DD-RSH-CAM predicts that V_S in sulvanite-type Cu₃TaS₄ has an E(0/+) - E_VBM of 1.16 eV, a donor ionization energy (0/+) of 2.44 eV, an acceptor ionization energy (−/0) of 3.20 eV and an E_CBM - E(−/0) of 0.40 eV.

SG4 gives KRbSrCd₂S₄ (space group Cm, no. 8) an electron band mass of 0.28 m0.

PBEsol gives PbBiAlTiO₆ (space group P4/m, no. 83) a mean atomic volume of 13.9 Å^3/atom.

PET-MAD-S 1.6 (machine-learned potential) predicts that MgTiRuIr (space group F4̄3m, no. 216) (+1% biaxial strain in the (111) plane) has a strain energy per atom of 2.647 meV/atom and a mean in-plane stress σ∥ (positive = tensile) of 2.898 GPa.

PET-OMat-S (machine-learned potential) predicts that Zr4C2SbTe (space group P-6m2) has an incompressibility of 132 GPa.

r2SCAN+rVV10 gives R3̄m Bi₂Te₃(0001) covered by F4̄3m GaN(110) a work of separation (WoS) of 0.36 J m-2, a minimum atom–atom distance between film and substrate of 2.98 angstrom and an interface dipole potential step ΔV of 0.44 eV.

r2SCAN+rVV10 gives R3̄m Sb₂Te₃(0001) covered by I4₁md TaAs(103) (remark: this method failed a lab check: work of separation) a work of separation (WoS) of 0.470 J m-2.

r2SCAN+U gives cubic NiO a μ_0M_s of 0.00 T and an energy advantage of parallel spin alignment over the best alternative arrangement of -110 meV per magnetic atom.

r2SCAN predicts that Mg₂Sn₂GeO₈ (space group C2, no. 5) has a static dielectric constant κ of 9.3.

WC gives IrPtCu₆ (space group P4/mmm, no. 123) a theoretical E_gap of 0.00 eV.

r2SCAN+rVV10 gives TlAg₂TaS₄ (space group Ama2, no. 40) a mean atoms-in-molecules (AIM) charge on Tl of 0.70 e, a mean atoms-in-molecules (AIM) charge on Ag of 0.36 e, a mean atoms-in-molecules (AIM) charge on Ta of 1.97 e and a mean atoms-in-molecules (AIM) charge on S of -0.85 e.

r2SCAN gives Ti₆Sb₂S (space group P6̄2m, no. 189) a volume-normalized absorption cross section of a small nanosphere in water (400–700 nm) of 16 μm²/μm³ and a volume-normalized absorption cross section of a small nanosphere in water (700–1350 nm) of 3.7 μm²/μm³.

r2SCAN+D3(BJ)-ATM gives Ga_Nb in InNbO₄ (space group P2/c, no. 13) (1 in 4) a net magnetic moment of the simulation cell (spin only) of 2 μB and a highest spin magnetic moment among all atomic sites of 0.763 μB.

r2SCAN gives Ti₅CuSn₃ (space group P6₃/mcm, no. 193) a free-carrier plasma frequency of 2.43 eV, a root-mean-square Fermi velocity of 2.51 ×10⁵ m/s, a λ × ρ0 of 22.2 ×10⁻¹⁶ Ω m², an ωp,min of 1.86 eV, an ωp,max of 3.29 eV and a ρλ product along the best axis of 12.7 ×10⁻¹⁶ Ω m².

r2SCAN gives Cr₅Te₄Se₄ (space group C2/m, no. 12) an electron occupation of the 3d subshell per chromium atom of 4.8, an occupied Cr 3d band centre relative to EF of -2.01 eV, an electron occupation of the 5s subshell per tellurium atom of 1.8, an occupied Te 5s band centre relative to EF of -11.04 eV, an electron occupation of the 5p subshell per tellurium atom of 4.3 and an occupied Te 5p band centre relative to EF of -2.59 eV.

r2SCAN gives the (112̄1) face of Ca₃Mg₃In₂Ga (space group P6̄2m, no. 189) (terminated by a half layer of Ga, with a half layer of Mg and 2 In beneath) an electron work function of 3.70 eV.

r2SCAN+rVV10 gives Cs2CoSe2 (space group Ibam) a stiffness matrix element C11 of 33.8 GPa, a stiffness matrix element C12 of 15.2 GPa, a stiffness matrix element C13 of 13.4 GPa, a stiffness matrix element C22 of 41.7 GPa, a stiffness matrix element C23 of 9.4 GPa and a stiffness matrix element C33 of 55.0 GPa.

r2SCAN predicts that the (01-13) surface of Nd6O7Se2 (space group P-3m1) has a surface energy γ of 0.72 J m-2.

r2SCAN gives NaClO₃ (space group P2₁3, no. 198) an electronic dielectric constant of 2.32, a vibrational part of the static dielectric constant of 2.77, a refraction index of 1.52, an optical birefringence of 0.000, a reflectance in the transparent region below the gap of 0.043 and an optical polarizability of 5.11 Å³ per formula unit. Measurements on it find an electronic permittivity of 2.26 (square of refractive index, labelled sodium D line) and a refractive index of 1.515 (cubic, at 589 nm, 293 K).

r2SCAN gives Ru₃AuAl₄ (space group Pmmm, no. 47) an average Bader volume of Ru of 22.3 Å3, an average Bader volume of Au of 22.2 Å3 and an average Bader volume of Al of 5.2 Å3.

r2SCAN predicts that MgV₂S₆ (space group C2/m, no. 12) (-1.5% biaxial strain in the (001) plane) (remark: doubtful) has a direction-averaged optical dielectric constant of 9.246 and a long-wavelength index of refraction (isotropic average) of 3.041.

r2SCAN predicts that Cr₂FeB₂ (space group Immm, no. 71) has an average Bader volume of Cr of 9.1 Å3, an average Bader volume of Fe of 10.1 Å3 and an average Bader volume of B of 8.2 Å3.

r2SCAN predicts that La₂Rh₃AuSb₄ (space group P4̄m2, no. 115) has a free-carrier plasma frequency of 3.81 eV, a root-mean-square Fermi velocity of 5.67 ×10⁵ m/s, a λ × ρ0 of 20.3 ×10⁻¹⁶ Ω m², an ωp,min of 2.46 eV, an ωp,max of 4.32 eV and a ρλ product along the best axis of 15.7 ×10⁻¹⁶ Ω m².

r2SCAN+U gives Rb₂CuCdF₆ (space group Cmmm, no. 65) an energy above the convex hull of 14 meV/atom and a crystal density of 4.97 g cm⁻³.

r2SCAN+rVV10 predicts that C₆H₈O₄Zn (space group P1̄, no. 2) has an electron band mass of 4.60 m0.

a dielectric-dependent hybrid + SOC gives the KTaO₃/KNb₀.₂₅Ta₀.₇₅O₃ interface, coherently strained to (001)-oriented K₀.₅Na₀.₅Ta₀.₅Nb₀.₅O₃ a VBO (KTaO3 relative to KNb0.25Ta0.75O3) of -0.055 eV, a theoretical energy gap of KTaO₃ of 3.823 eV and a theoretical energy gap of KNb0.25Ta0.75O3 of 3.512 eV.

HSE06 gives Cl_S in spinel Y₂MgS₄ (remark: further charges may be stable) an E(0/+) - E_VBM of 2.74 eV and a donor ionization energy (0/+) of 0.04 eV.

HSE06 predicts that the (010) surface of BeHg5Te6 (space group Cm) (13.5 Å film) has an E_vac − E_VBM of 5.34 eV.

r2SCAN+U shifted to the HSE06 gap gives Rb₂WF₇ (space group C2/c, no. 15) a RI (long-wavelength limit) of 1.54, an electronic dielectric constant of 2.37, a RI at 589 nm of 1.56, a long-wavelength refractive-index anisotropy of 0.026, a birefringence at a wavelength of 589 nm of 0.027 and a photon energy hν at the 1 per micron onset of direct absorption of 5.32 eV.

r2SCAN + SOC predicts that electrons in CuAu-ordered Ga2SbAs (space group P-4m2) (remark: The undoped crystal's own electrons and holes change the coefficient by 10 μV/K or more up to 10¹⁸ per cm³ at 600 K and up to 10¹⁹ at 900 K, and the second set's often at heavier doping and lower temperature too. Those values hang on the gap, and on giving electrons and holes the same relaxation time. r2SCAN usually makes a gap too narrow. HSE06 gives these bands a gap of 0.47 eV) has a largest ratio of power factor to scattering time at room temperature of 3.4 ×10¹⁰ W/(m K² s), a largest ratio of power factor to scattering time at 600 K of 12 ×10¹⁰ W/(m K² s) and a largest ratio of power factor to scattering time at 900 K of 29 ×10¹⁰ W/(m K² s).

HSE06 + SOC predicts that holes in Sr2Zr7O16 (space group R-3) has a Seebeck coefficient at 900 K and a carrier concentration of 1e+18 cm⁻³ of 764 μV K⁻¹, a Seebeck coefficient at 900 K and a carrier concentration of 1e+19 cm⁻³ of 566 μV K⁻¹, a Seebeck coefficient at 900 K and a carrier concentration of 1e+20 cm⁻³ of 368 μV K⁻¹ and a Seebeck coefficient at 900 K and a carrier concentration of 1e+21 cm⁻³ of 176 μV K⁻¹.

r2SCAN+rVV10 predicts that NaAg₂OsCl₈ (space group P2/m, no. 10) has a DOS at the Fermi level (SOC included) of 0.24 per eV per atom.